MgNi₂Bi (P-3) | r2SCAN+rVV10 | conventional cell volume (Z = 8) 560.6 Å³
rock-salt hafnium monocarbide (Fm-3m) | r²SCAN | conventional cell volume 99.92 Å³ | number of formula units Z 4 | volume per atom 12.49 Å³
PtAsS (Pmn2₁) | r²SCAN | conventional cell volume (Z = 2) 111.1 Å³
Pd₂NiPtGe₄ (Pm) | GGA-PBEsol | conventional cell volume (Z = 1) 122.2 Å³
K₂SrMgBi₂ (P-4m2) | r²SCAN | conventional cell volume (Z = 1) 236.9 Å³
Sr2CaI6 (C2/m) | HSE06+D3 | conventional cell volume 826.9 Å³ | number of atoms in the cell 18 | volume per atom 45.94 Å³
B11 TiCu | PET-OMat-S (machine-learned potential) | conventional cell volume (4 atoms) 57.37 Å³
PbBi₂O₄ (C2/m) | MACE-MPA-0 (machine-learned potential) | conventional cell volume 273.6 Å³ | number of formula units Z 2
LiCaCrF6 (P-31c) | r2SCAN+U | conventional cell volume (18 atoms) 219.2 Å³ | volume per atom 12.18 Å³
RuFe₃Al₄ (P4/mmm) | r²SCAN (remark: doubtful: it relaxed to a cell whose proportions differ from the given one's by over 8%) | conventional cell volume 101.8 Å³ | number of atoms in the cell 8
BiCuVO₆ (P2₁/m) | r2SCAN+rVV10 | conventional cell volume (18 atoms) 228.8 Å³
Cs₄TlBi₃ (Pmm2) | r²SCAN | conventional cell volume (Z = 1) 417.0 Å³
FeGaTeO₆ (P-31c) | r2SCAN+U | conventional cell volume 190.4 Å³ | number of atoms in the cell 18 | volume per atom 10.58 Å³
AuGaZrO4 (P-1) | r²SCAN | conventional cell volume 542.2 Å³ | number of formula units Z 6
B8C4SeS3 (C2) | GGA-PBEsol | conventional cell volume 286.9 Å³ | number of atoms in the cell 32 | volume per atom 8.967 Å³
TiCoCu₂ (Fmmm) | r²SCAN | conventional cell volume 190.9 Å³ | number of formula units Z 4
MnNiP (Pnma) | GGA-PBE | conventional cell volume (12 atoms) 136.4 Å³
NaCa₂PuF₈ (I4/mmm) | r²SCAN | conventional cell volume (Z = 2) 333.1 Å³
In₇GaS₈ (Pm) | r2SCAN+rVV10 | conventional cell volume 374.9 Å³ | number of formula units Z 1
MnFePtPd (Pmmm) | MACE-MPA-0 (machine-learned potential) (remark: not the ground state) | conventional cell volume 57.62 Å³ | number of atoms in the cell 4
Ga₂Al₄N₃P₃ (P3m1) | GGA-PBEsol | conventional cell volume 180.9 Å³ | number of formula units Z 1
ZnGa₂₃Nb₅PO₄₈ (P1) | r²SCAN | conventional cell volume (Z = 1) 881.4 Å³ | volume per atom 11.30 Å³
γ-molybdenum monocarbide | PET-MAD-S 1.6 (machine-learned potential) | conventional cell volume (Z = 1) 20.77 Å³
CoPt3Al4 (R3) | PET-OMat-S (machine-learned potential) | conventional cell volume (hexagonal axes, Z = 3) 341.1 Å³